Computed values

compound	space group	theory	result
Ta2RuH (tantalum ruthenium hydride)	Immm	rev-vdW-DF2	unit-cell volume (8 atoms) 103.9 Å³
Ti5Nb2C3N4	R3m	GFN1-xTB (tight binding)	volume of the conventional unit cell (hexagonal axes, 42 atoms) 370.1 Å³
intermetallic Ta2Ru	P4/mmm	r2SCAN meta-GGA	unit cell volume (Z = 2) 98.76 Å³; volume per atom 16.46 Å³
GaGeTe	C2/m	rev-vdW-DF2	volume of the conventional unit cell 338.8 Å³; number of formula units Z 4
PbThMo10Re2Se6S10	P-1	r2SCAN meta-GGA	unit cell volume 588.3 Å³; number of atoms in the cell 30
Na5I3Br2	Immm	r²SCAN+rVV10	conventional cell volume 598.6 Å³; number of atoms in the cell 20
In4Ga2AlAsSb6	Cm	DFT (PBEsol)	unit cell volume 867.7 Å³; number of atoms in the cell 28; volume per atom 30.99 Å³
SbFe3O6	R3	PET-OMat-S (machine-learned potential)	unit cell volume (hexagonal axes, Z = 3) 344.7 Å³
Ag2HgSiS4	I-42m	PET-OMAD-S (machine-learned potential)	unit cell volume 346.9 Å³; number of formula units Z 2; volume per atom 21.68 Å³
LaMn2Ge2 (lanthanum manganese germanide)	I4/mmm	r²SCAN+rVV10	cell volume 195.2 Å³; number of formula units Z 2; volume per atom 19.52 Å³
ScRh3	Pm-3m	revPBE	volume of the unit cell 61.52 Å³; number of atoms in the cell 4
TlSi24As8	P-3m1	r2SCAN meta-GGA	volume of the unit cell 783.1 Å³; number of formula units Z 1
Zn2SiO4-III	Pnma	r2SCAN meta-GGA	cell volume V (28 atoms) 346.6 Å³
V2OSeI2	P4mm	SevenNet-0 (machine-learned potential)	unit cell volume (Z = 1) 167.0 Å³
Mg3RuC4	Immm	DFT (PBEsol)	unit cell volume 176.7 Å³; number of formula units Z 2
intermetallic BaPdSn	P2_1/c	r2SCAN meta-GGA	cell volume V 351.4 Å³; number of atoms in the cell 12; volume per atom 29.28 Å³
wurtzite GaN	P63mc	DFT (PBE)	unit cell volume (Z = 2) 47.06 Å³; volume per atom 11.76 Å³
SrPdS2O	Cmcm	r²SCAN+D3(BJ)-ATM	cell volume 368.7 Å³; number of atoms in the cell 20
Mg2Zn2S3Se	P4/mmm	DFT (PBEsol)	unit cell volume 138.4 Å³; number of atoms in the cell 8
RbMg4P2As	P4/mmm	DFT (PBEsol)	volume of the conventional unit cell (8 atoms) 196.9 Å³
In3Ga2AsSb4	R3m	SOGGA	unit cell volume (hexagonal axes, 30 atoms) 916.5 Å³
In3GaP4 (indium gallium phosphide)	Amm2	DFT-LDA	volume of the unit cell 377.0 Å³; number of atoms in the cell 16; volume per atom 23.56 Å³
GaB2N2Sb	Cm	rVV10	volume of the unit cell (Z = 2) 233.1 Å³
Cs4CdNi3F12 (cesium cadmium nickel fluoride)	R-3m	PET-OMat-S (machine-learned potential)	unit cell volume (hexagonal axes, 60 atoms) 1048 Å³
intermetallic W4Cr3	R-3m	SevenNet-0 (machine-learned potential)	unit cell volume (hexagonal axes) 305.5 Å³; number of formula units Z 3
intermetallic Sr2Ni4Mg3Zn3	P2/m	AM05	unit cell volume 216.2 Å³; number of atoms in the cell 12; volume per atom 18.01 Å³
Li2HfWO6	Pc	r2SCAN meta-GGA	unit cell volume (20 atoms) 218.6 Å³
Ga4Al2BP7	R3m	r2SCAN meta-GGA	unit cell volume (hexagonal axes, 42 atoms) 804.2 Å³; volume per atom 19.15 Å³
LaIr3Si2	P6/mmm	r2SCAN meta-GGA	conventional cell volume 100.9 Å³; number of atoms in the cell 6
luzonite Cu3AsS4	-	DFT (PBEsol)	conventional cell volume 285.1 Å³; number of atoms in the cell 16
Al4NbC4	P-3m1	SevenNet-0 (machine-learned potential)	cell volume (Z = 2) 209.0 Å³; volume per atom 11.61 Å³
PbSn2Te3 (lead tin telluride)	Immm	PET-MAD-S 1.6 (machine-learned potential)	unit-cell volume (Z = 2) 401.4 Å³; volume per atom 33.45 Å³